[PBE] rutile hafnium oxide: volume of the unit cell (Z = 2) = 77.03 Å³, volume per atom = 12.84 Å³
[SevenNet-l3i5 (machine-learned potential)] Cd2Zn5S6Se in R3m: volume of the unit cell (hexagonal axes) = 935.4 Å³, number of formula units Z = 3, volume per atom = 22.27 Å³
[r2SCAN+rVV10] Bi7RuO8(NO3)8 in Cm: volume of the unit cell = 1224 Å³, number of formula units Z = 2, volume per atom = 12.75 Å³
[PBE] Cd3SSeTe in Imm2: volume of the unit cell = 366.2 Å³, number of atoms in the cell = 12
[r2SCAN+rVV10] C10H17Cl3CuN4O in P-1: volume of the unit cell (Z = 2) = 763.9 Å³, volume per atom = 10.61 Å³
[PBE] Ti3Ga in P4/mmm: volume of the unit cell (4 atoms) = 66.49 Å³
[PET-MAD-S 1.6 (machine-learned potential)] AgLaO2 in R-3m: volume of the unit cell (hexagonal axes) = 231.4 Å³, number of atoms in the cell = 12
[PET-OMat-S (machine-learned potential)] GaAlN2 in Pmm2: volume of the unit cell = 134.3 Å³, number of formula units Z = 3, volume per atom = 11.19 Å³
[r2SCAN] VCrW in I4mm: volume of the unit cell = 80.68 Å³, number of atoms in the cell = 6, volume per atom = 13.45 Å³
[B3LYP] NaBaZnBi in F-43m: volume of the unit cell = 557.0 Å³, number of formula units Z = 4
[PBEsol] AlTaO4 (aluminum tantalate) in P2/c: volume of the unit cell = 120.8 Å³, number of formula units Z = 2
[r2SCAN+SOC] InGaAsBi in P3m1: volume of the unit cell = 121.1 Å³, number of formula units Z = 1
[r2SCAN+U] PuBO3 in P2_1/m: volume of the unit cell = 122.1 Å³, number of formula units Z = 2, volume per atom = 12.21 Å³
[PBE] SnPtS2Se2 in Imm2: volume of the unit cell = 593.1 Å³, number of formula units Z = 4
[r2SCAN] Ca2WS5 in C2: volume of the unit cell = 424.0 Å³, number of atoms in the cell = 16, volume per atom = 26.50 Å³
[r2SCAN+U+rVV10] Ti4F15 in P2_1: volume of the unit cell = 633.8 Å³, number of atoms in the cell = 38, volume per atom = 16.68 Å³